| formula | symmetry | functional | remark | result |
|---|---|---|---|---|
| Hf2Ta2C3N | Pmmm | HSE06 hybrid DFT | - | formation enthalpy -1.05 eV atom⁻¹ |
| CsIrF6 | R-3m | SCAN | doubtful: the average over energy may be far from the value at the Fermi level itself, and can even change the other way | DOS within ~0.2 eV of EF 0.652 states/eV per atom |
| YLu2Hg3 | P4/mmm | DFT (PBEsol) | - | theoretical energy band gap 0.00 eV |
| ordered SnS1.5Se0.25Te0.25 | R3m | DFT (PBEsol) | - | formation enthalpy -0.37 eV atom⁻¹ |